Calculated properties

DFT (PBEsol) predicts that a neutral missing La atom (7-fold site) in La3Zn2Sn2 (space group Immm, #71) (35-atom cell, chemical potentials of the pure elements) has a formation enthalpy of 2.88 eV.

rVV10 gives a neutral S antisite on the Au site in AuHS (space group Aem2, #39) (48-atom cell, chemical potentials of the pure elements) a formation enthalpy of 1.22 eV.

DFT (r2SCAN) gives a neutral missing Se atom (site 1 of 2) in KBiSe2 (space group R3m, #160) (28-atom cell, chemical potentials of the pure elements) a formation enthalpy of 2.38 eV.

DFT (PBEsol) gives a neutral Te antisite on the As site in Pd7ZnAs2Te2 (space group I4/mmm, #139) (24-atom cell, chemical potentials of the pure elements) a formation enthalpy of 0.06 eV.